Calculated properties

niobium monoboride on top of 3C-SiC(100); r²SCAN with HSE06 band edges (remark: this method failed its lab check); barrier height Φ$_{Bn}$: 0.45 eV; barrier height Φ$_{Bp}$: 1.77 eV
P213 CoSi(110) on P4/nmm BaHBr(001), fit 2; r²SCAN+rVV10 with HSE06 band edges (remark: this method failed a lab check: a barrier's change between two metals on one substrate); barrier height Φ$_{Bn}$: 2.37 eV; barrier height Φ$_{Bp}$: 1.71 eV